Computed values

tetragonal CuSnO$_{2}$ (P4mm), atomically thin sheet, 1L / LDA / cleavage energy: 0.24 J/m²
tetragonal TlAg(CN)$_{2}$ (P4/mmm) / r²SCAN / electronic permittivity: 3.55 / lowest optical vibration at Γ: 26 cm⁻¹ / highest vibration at Γ, with the longitudinal shift: 2186 cm⁻¹
rhombohedral NaInSe$_{2}$ (R$\bar{3}$m) / GGA-PBEsol / shear modulus (Hill average): 25.37 GPa / Young's modulus (Hill average): 63.40 GPa / elastic constant C11: 88.99 GPa / elastic constant C12: 29.81 GPa / elastic constant C13: 22.39 GPa
monoclinic RuAsSe (P2$_{1}$/c) / r2SCAN+rVV10 / volume: 17.5 Å³ per atom